First-principles data

1. beta-V<sub>2</sub>O<sub>5</sub>: rev-vdW-DF2 conventional cell volume (Z = 2) 161.2 Å³, volume per atom 11.51 Å³
2. CdI2-type MgI<sub>2</sub>: r2SCAN+rVV10 unit cell volume 103.0 Å³, number of atoms in the cell 3
3. Ca3TiCAs2 in P-6m2: MACE-MPA-0 (machine-learned potential) conventional cell volume 160.1 Å³, number of atoms in the cell 7
4. Li<sub>6</sub>UO<sub>6</sub> in #166: r2SCAN meta-GGA unit cell volume (hexagonal axes, Z = 3) 445.8 Å³
5. KSe8 in I-4m2: MS-B86bl cell volume V (18 atoms) 775.4 Å³
6. GaSnSbO<sub>6</sub> in #65: r2SCAN meta-GGA unit-cell volume 403.2 Å³, number of formula units Z 4
7. AlAg in #129: EAM (force field) volume of the conventional unit cell (4 atoms) 69.68 Å³
8. HfIn<sub>2</sub>Al in #119: PET-OMat-S (machine-learned potential) unit-cell volume (Z = 2) 167.3 Å³, volume per atom 20.91 Å³